First-principles data

With PET-OMat-S (machine-learned potential), we obtain for NaAlNH (P63mc) a Hill shear modulus of 53.75 GPa, a VRH Young's modulus of 131.4 GPa, an elastic stiffness coefficient c11 of 183.4 GPa, an elastic stiffness coefficient c12 of 34.78 GPa, an elastic stiffness coefficient c13 of 45.81 GPa and an elastic stiffness coefficient c33 of 107.3 GPa.

With DFT (PBEsol), we obtain for Pb3SnS3Se (R3m) a Hill shear modulus of 32.08 GPa, a VRH Young's modulus of 81.15 GPa, an elastic stiffness coefficient c11 of 98.75 GPa, an elastic stiffness coefficient c12 of 29.74 GPa, an elastic stiffness coefficient c13 of 44.55 GPa and an elastic stiffness coefficient c33 of 81.97 GPa.

With SevenNet-0 (machine-learned potential), we obtain for Pt3In2Te2 (R-3m) a Hill shear modulus of 13.34 GPa, a VRH Young's modulus of 37.39 GPa, an elastic stiffness coefficient c11 of 104.7 GPa, an elastic stiffness coefficient c12 of 79.87 GPa, an elastic stiffness coefficient c13 of 45.23 GPa and an elastic stiffness coefficient c33 of 63.68 GPa.

Calculations on Nb2Mo2CN3 (P2/m) with SevenNet-0 (machine-learned potential) yield a Hill shear modulus of 49.07 GPa, a VRH Young's modulus of 135.2 GPa, a Poisson's ratio (Hill) of 0.378, a longitudinal sound speed in the polycrystalline material of 5.474 km/s, a transverse elastic wave velocity in the polycrystal of 2.428 km/s and a Debye temperature Θ_D from the average sound velocity of 369.4 K.